formula; space group; theory; result
Mo1 Ti4 V1; Amm2, no. 38; PET-OMat-S (machine-learned potential); "unit-cell volume 194.7 Å³; number of atoms in the cell 12"
B1 Ni4 Y1; P6/mmm, no. 191; SevenNet-l3i5 (machine-learned potential); "unit-cell volume 149.2 Å³; number of formula units Z 2; volume per atom 12.43 Å³"
Au1 K1 Se2 Zn1; Cmme, no. 67; r2SCAN+rVV10; "conventional cell volume 520.2 Å³; number of formula units Z 4; volume per atom 26.01 Å³"
chalcopyrite CuInS2; -; PET-OMat-S (machine-learned potential); "unit cell volume 347.6 Å³; number of atoms in the cell 16"
Fe1 Ni3; Pmmn, no. 59; MACE-MPA-0 (machine-learned potential); conventional cell volume (Z = 2) 89.06 Å³
Hf1 Mg1 Sc2; Cmmm, no. 65; optB86b-vdW; "unit cell volume 182.5 Å³; number of atoms in the cell 8"
V2 W3; C2/m, no. 12; DFT-PBEsol; "volume of the conventional unit cell 146.2 Å³; number of formula units Z 2; volume per atom 14.62 Å³"
O6 Pb1 Sn1 Ti1 Zr1; Pmm2, no. 25; LDA+U; "conventional cell volume (10 atoms) 131.3 Å³; volume per atom 13.13 Å³"
Cu1 La1; Cmcm, no. 63; BEEF-vdW; "unit-cell volume 206.1 Å³; number of atoms in the cell 8"
Co1 Fe1 Ni3 Pt3; C2/m, no. 12; GAM; volume of the conventional unit cell (16 atoms) 212.2 Å³
Mg3 Pb3 Se5 Te1; P3m1, no. 156; DFT-HSE06; "unit cell volume 397.5 Å³; number of atoms in the cell 12; volume per atom 33.13 Å³"
Ni7 O12 Y1; Im-3, no. 204; DFT-r2SCAN; "cell volume 365.2 Å³; number of formula units Z 2"